Y$_{2}$VO$_{8}$As (space group I$\bar{4}$m2), free carriers (electrons) by HSE06 with spin–orbit coupling → Seebeck coefficient at 600 K and a carrier concentration of 1e+18 cm⁻³ -676 μV K⁻¹, Seebeck coefficient at 600 K and a carrier concentration of 1e+19 cm⁻³ -478 μV K⁻¹, Seebeck coefficient at 600 K and a carrier concentration of 1e+20 cm⁻³ -283 μV K⁻¹, Seebeck coefficient at 600 K and a carrier concentration of 1e+21 cm⁻³ -110 μV K⁻¹
LaF$_{3}$ (space group P6$_{3}$cm), free carriers (electrons) by r2SCAN with spin–orbit coupling (remark: The electrons are so heavy that they may hop rather than move in bands, which the calculation assumes) → Seebeck coefficient at 600 K and a carrier concentration of 1e+18 cm⁻³ -896 μV K⁻¹, Seebeck coefficient at 600 K and a carrier concentration of 1e+19 cm⁻³ -697 μV K⁻¹, Seebeck coefficient at 600 K and a carrier concentration of 1e+20 cm⁻³ -499 μV K⁻¹, Seebeck coefficient at 600 K and a carrier concentration of 1e+21 cm⁻³ -300 μV K⁻¹
triclinic Al2ZnB28 (space group P1), electron transport by r2SCAN with spin–orbit coupling (remark: The undoped crystal's own electrons and holes change the coefficient by 10 μV/K or more up to 10¹⁹ per cm³ at 900 K, and the second set's often at heavier doping and lower temperature too. Those values hang on the gap, and on giving electrons and holes the same relaxation time. r2SCAN usually makes a gap too narrow. HSE06 gives these bands a gap of 1.27 eV) → Seebeck coefficient at 600 K and a carrier concentration of 1e+18 cm⁻³ -641 μV K⁻¹, Seebeck coefficient at 600 K and a carrier concentration of 1e+19 cm⁻³ -450 μV K⁻¹, Seebeck coefficient at 600 K and a carrier concentration of 1e+20 cm⁻³ -256 μV K⁻¹, Seebeck coefficient at 600 K and a carrier concentration of 1e+21 cm⁻³ -73 μV K⁻¹
LiNb3O8 (space group Cmcm), electrons by HSE06 with spin–orbit coupling → Seebeck coefficient at 600 K and a carrier concentration of 1e+18 cm⁻³ -644 μV K⁻¹, Seebeck coefficient at 600 K and a carrier concentration of 1e+19 cm⁻³ -446 μV K⁻¹, Seebeck coefficient at 600 K and a carrier concentration of 1e+20 cm⁻³ -251 μV K⁻¹, Seebeck coefficient at 600 K and a carrier concentration of 1e+21 cm⁻³ -75 μV K⁻¹